First-principles data

Crystal	Symmetry	Case	Theory	Remark	Result
rhombohedral PtTe	R-3m	under uniaxial strain of +1.2% in the [1-100] direction	rev-vdW-DF2	-	minimum optical phonon frequency ω_min at the Γ point (imaginary modes negative) 86.50 cm^-1
monoclinic Ag2S3Si	C2/c	-	r2SCAN	-	electron m* at 16° relative to the a axis 0.16 m_e; electron effective mass me* at 16° from the (001) normal 0.27 m_e; electron m* (∥ b) 0.34 m_e
In2ZrSnF10	C2/m	-	HSE06	-	calculated direct gap Eg,dir 3.467 eV
rhombohedral Ga2NiO6Sn	R3	-	r2SCAN+U	-	ratio of bulk modulus to shear modulus 2.32; P-wave velocity VP 6.98 km/s; transverse sound velocity 3.65 km/s; vm 4.09 km/s; T_Debye 558 K; minimum lattice thermal conductivity 1.7 W m-1 K-1
tetragonal B2Cu2O6Sr	I4/mcm	substitutional germanium on the boron site (GeB), sublattice concentration 1/8	r2SCAN	not the ground state	calculated largest Eg near the Fermi energy 0.842 eV; calculated occupied-unoccupied gap 0.842 eV
SrMo2Si2C	P4/mmm	-	r2SCAN	-	ρλ along the worst axis 45.1 ×10⁻¹⁶ Ω m²
BaTbAgTe3	Cmcm	-	r2SCAN+rVV10	-	gravimetric heat capacity at constant volume (298 K) 0.187 kJ/(kg K)
tetragonal Ag2BeSnTe4	I-42m	-	r2SCAN+rVV10	-	absorption cross section per unit volume of a small sphere in water from 400 to 700 nm 5.8 μm²/μm³; absorption cross section per unit volume of a small sphere in water from 700 to 1350 nm 2.6 μm²/μm³
orthorhombic AgGaRu	Pmmm	-	r2SCAN	-	density of states N(E) averaged over approximately EF ± 0.2 eV 0.482 states/eV per atom; direction-averaged Drude plasma frequency 5.673 eV; ρ × λ (directional average) 11.21 10⁻¹⁶ Ω m²
SrCuGe2	Cmcm	-	PET-MAD-S 1.6 (machine-learned potential)	-	bulk modulus 67 GPa
double perovskite Ba2LuNbO6	-	conduction electrons	HSE06 + spin-orbit coupling	-	thermoelectric power at 900 K and a carrier density of 1e+18 cm⁻³ -768 μV/K; thermoelectric power at 900 K and a carrier density of 1e+19 cm⁻³ -570 μV/K; thermoelectric power at 900 K and a carrier density of 1e+20 cm⁻³ -372 μV/K; thermoelectric power at 900 K and a carrier density of 1e+21 cm⁻³ -177 μV/K
rhombohedral LaLi3Te3	R-3	-	r2SCAN+rVV10 shifted to the HSE06 gap	-	n⊥c (λ = 589 nm) 2.66; c-axis refractive index at 589 nm 2.70